{"formula": "CdI2-type nickel dioxide", "case": "at 600 K", "xc": "r2SCAN+U+rVV10", "κph [W/(m·K)]": 120, "phonon thermal conductivity of the isotopically pure crystal [W/(m·K)]": 130, "lattice thermal conductivity κL for 100 nm grains [W/(m·K)]": 66, "lattice thermal diffusivity αL [mm²/s]": 31, "constant-volume heat capacity [MJ/(m³ K)]": 3.81, "heat-capacity-weighted anharmonic linewidth (% of frequency)": 0.47}
{"formula": "SnAl11Mg17", "sg": "Cm", "xc": "r2SCAN", "electronic DOS at the Fermi energy [per eV per atom]": 0.31}
{"formula": "TlNa2K3Br6", "sg": "C2/m", "xc": "r2SCAN+SOC", "magnitude of the valence-band spin splitting [meV]": 0.00, "spin-splitting parameter α of the valence band [eV Å]": 0.00, "magnitude of the conduction-band spin splitting [meV]": 0.00, "spin-splitting coefficient αCB [eV Å]": 0.00}
{"formula": "NbZr2Hf2N5", "sg": "C2", "case": "tungsten-for-zirconium substitution (site 1 of 2), 1 in 6", "xc": "r2SCAN+SOC", "remark": "doubtful: it includes the strain energy of another functional's geometry", "energy of substitution [eV]": 3.83}
{"formula": "Ca2Ba2SiGeSe8", "sg": "Pm", "xc": "r2SCAN", "min. optical phonon freq. at Γ (imag. as negative) [cm⁻¹]": -49.70}
{"formula": "In2Mg2S5", "sg": "P-3m1", "xc": "DD-r2SCANH with spin-orbit coupling", "DD-r2SCANH minimum direct gap minus fundamental gap [eV]": 0.00}
{"formula": "rhombohedral Bi2Te3", "sg": "R-3m", "xc": "r2SCAN+rVV10", "E_exf per unit area [meV Å⁻²]": 19.1, "exfoliation energy without dispersion correction [meV Å⁻²]": 4.96}
{"formula": "RbZnP", "sg": "P-6m2", "case": "(11-20) surface, 6.1 Å film", "xc": "SG4", "remark": "doubtful: it includes the strain energy of another functional's geometry", "surface energy σ [J m-2]": 0.47}
{"formula": "Ni5N", "sg": "I4/m", "case": "(110)-oriented surface, no spin", "xc": "r2SCAN", "work function [eV]": 4.96}
{"formula": "YMnAlS4", "sg": "Imma", "xc": "r2SCAN", "single-axis rms displacement u_rms (Y, 298 K) [Å]": 0.095, "single-axis rms displacement u_rms (Mn, 298 K) [Å]": 0.122, "single-axis rms displacement u_rms (Al, 298 K) [Å]": 0.088, "single-axis rms displacement u_rms (S, 298 K) [Å]": 0.094}
{"formula": "Sr3Al2O6 (tristrontium aluminate)", "sg": "I4/mmm", "case": "at 600 K", "xc": "r2SCAN", "median mean free path (MFP) of heat-conducting phonons [nm]": 7.6, "median group velocity of heat-carrying phonons [km s⁻¹]": 3.7, "τ_median of heat-conducting phonons [ps]": 2.3}
{"formula": "Sn4Pt4Ba3", "sg": "Immm", "xc": "r2SCAN", "electronic DOS at the Fermi energy [per eV per atom]": 0.50}
{"formula": "C12H9I2N3Pb", "sg": "Cc", "xc": "HSE06", "calculated VBM–CBM gap [eV]": 2.38}
{"formula": "Fm-3m LaSb (100) on a P63/mmc LiO (10-12) substrate", "xc": "r2SCAN+rVV10", "remark": "this method failed a lab check: work of separation", "W_sep [J m-2]": 2.06}
{"formula": "YI3", "sg": "R-3", "case": "electrons", "xc": "HSE06+SOC", "max. power factor/τ (T = 300 K) [×10¹⁰ W/(m K² s)]": 26, "max. power factor/τ (T = 600 K) [×10¹⁰ W/(m K² s)]": 39, "max. power factor/τ (T = 900 K) [×10¹⁰ W/(m K² s)]": 45}
{"formula": "Ca6P3N", "sg": "R-3", "case": "at 300 K", "xc": "r2SCAN+rVV10", "phonon frequency below which 50% of the heat is carried for a grain size of 100 nm [cm⁻¹]": 62, "phonon frequency below which 90% of the heat is carried for a grain size of 100 nm [cm⁻¹]": 167}
{"formula": "Cu2BaTe2Se6", "sg": "P-1", "xc": "r2SCAN+rVV10", "single-crystal elastic constant C24 [GPa]": 1.5, "single-crystal elastic constant C25 [GPa]": 3.2, "single-crystal elastic constant C26 [GPa]": 1.2, "single-crystal elastic constant C34 [GPa]": 6.9, "single-crystal elastic constant C35 [GPa]": -9.6, "single-crystal elastic constant C36 [GPa]": -9.4}
{"formula": "RuCo3Y2Si2Ge2", "sg": "Pmm2", "case": "1 + 1 superlattice", "xc": "r2SCAN", "remark": "doubtful", "highest spin moment of any atom [μ_B]": 0.629}
{"formula": "In2Rb2As3", "sg": "C2/m", "xc": "HSE06", "calculated Eg (with SOC) [eV]": 0.00}
{"formula": "CaGaO4B", "sg": "Ccc2", "xc": "r2SCAN", "static dielectric constant ε0": 6.7}
{"formula": "PtIr2TaY2Sb3", "sg": "I-4m2", "xc": "r2SCAN", "calculated density [g/cm3]": 10.86, "E_hull (compound itself excluded from the hull) [meV per atom]": 13, "cohesive energy [eV atom⁻¹]": 5.89}
{"formula": "Cs2CeBr6", "sg": "P-3m1", "xc": "r2SCAN", "cell volume per atom [Å3/atom]": 38.4}
{"formula": "CuPd3Ti", "sg": "Cmcm", "xc": "r2SCAN", "E_f [eV atom⁻¹]": -0.50}
{"formula": "tetragonal cobalt(II) selenide", "sg": "P4/nmm", "xc": "r2SCAN+rVV10", "cobalt electric field gradient (Vzz) [×10²¹ V/m²]": 2.48, "EFG asymmetry (Co)": 0.33, "unsigned quadrupole coupling constant (QCC) of Co [MHz]": 25.2, "highest nuclear quadrupole resonance frequency of cobalt [MHz]": 5.34, "selenium electric field gradient (Vzz) [×10²¹ V/m²]": -6.74, "EFG asymmetry (Se)": 0.08}